| formula | symmetry | method | remark | result |
|---|---|---|---|---|
| marcasite-type RuP2 | - | vdW-DF3-opt2 | - | volume of the conventional unit cell 87.54 Å³; number of atoms in the cell 6 |
| Pb1 Tb5 Te5 | C2/m | r2SCAN+rVV10 | - | unit-cell volume (22 atoms) 702.2 Å³ |
| Rh1 Sb1 Se1 | Pca21 | r2SCAN+D4 | - | unit cell volume 238.4 Å³; number of formula units Z 4 |
| As4 Ba2 La2 Ni1 | Pmmn | r2SCAN | - | cell volume (18 atoms) 546.5 Å³; volume per atom 30.36 Å³ |
| N4 Nb1 Ti4 | C2/m | r2SCAN | - | cell volume V (Z = 2) 195.1 Å³; volume per atom 10.84 Å³ |
| InGa2Al3Sb6 | R3 | r2SCAN | - | unit cell volume (hexagonal axes, Z = 3) 1086 Å³ |
| Al1 O6 Y3 | Cmc21 | r2SCAN | - | cell volume 522.0 Å³; number of atoms in the cell 40 |
| Ga1 Ge2 Nb5 | I4/mcm | r2SCAN | - | cell volume V (32 atoms) 534.1 Å³ |
| GaAl3PN3 | Pm | PET-OMAD-S (machine-learned potential) | - | unit cell volume (Z = 1) 100.5 Å³; volume per atom 12.56 Å³ |
| Cu1 Eu1 Ga2 | Cmcm | PBEsol | - | conventional cell volume (16 atoms) 299.9 Å³ |
| Co1 Mn5 Zn4 | P4/mmm | r2SCAN+rVV10 | - | cell volume 136.3 Å³; number of formula units Z 1 |
| Sc2Zr4Ga3N3 | C2/c | r2SCAN | - | unit cell volume 769.4 Å³; number of formula units Z 4 |
| Ho1 Li1 Se2 | R-3m | r2SCAN | - | unit-cell volume (hexagonal axes, 12 atoms) 274.6 Å³ |
| ordered Hf0.5Zr0.5Se0.75S0.5Te0.75 | Pm | r2SCAN+D3(BJ) | - | cell volume 327.1 Å³; number of atoms in the cell 12; volume per atom 27.26 Å³ |
| C11b FeAl2 | - | PBEsol | doubtful: it relaxed to a cell whose proportions differ from the given one's by over 8% | cell volume (Z = 2) 74.83 Å³ |
| Gd1 Nb4 Se8 | P63/mmc | r2SCAN | - | unit cell volume 614.9 Å³; number of atoms in the cell 26 |
| Mo3Al | Immm | r2SCAN | - | unit-cell volume (Z = 2) 123.2 Å³; volume per atom 15.40 Å³ |
| InBi | P4/nmm | PBE+D3(BJ) | - | volume of the unit cell (4 atoms) 117.5 Å³ |
| Ni5 Pt3 | I-4m2 | r2SCAN | - | unit-cell volume (16 atoms) 200.7 Å³ |
| ordered In0.5Ga0.5N | R-3m | PET-MAD-S 1.6 (machine-learned potential) | - | unit cell volume (hexagonal axes) 131.8 Å³; number of atoms in the cell 12 |
| Cu9 Pd2 Pt1 | P4/mmm | r2SCAN | - | unit-cell volume (Z = 1) 149.6 Å³; volume per atom 12.47 Å³ |
| Cd2ZnTe2Se | Cmc21 | r2SCAN | - | cell volume V (Z = 4) 733.2 Å³ |
| Ag1 Ra6 S5 | P-3m1 | r2SCAN+rVV10 | - | cell volume V 441.0 Å³; number of atoms in the cell 12 |
| B2 MgAg | Pm-3m | PBE+D2 | - | unit cell volume (2 atoms) 37.78 Å³ |